First-principles data

MnAl(HPO4)2(OH)·6H2O in P-1, #2 by r2SCAN+U+rVV10 → hole effective density of states (Nv) at 300 K 9.8e+20 cm⁻³, splitting between the top valence band and the next same-spin band 0.00 eV, splitting between the highest spin-up and highest spin-down valence states 1.45 eV